{"formula": "Ga2TeS", "sg": "P-3m1", "case": "P-3m1 order with 17% unlike pairs", "xc": "rev-vdW-DF2", "E_rel (reference: P3̄m1 ordering, 0% unlike pairs) [meV atom⁻¹]": -0.206}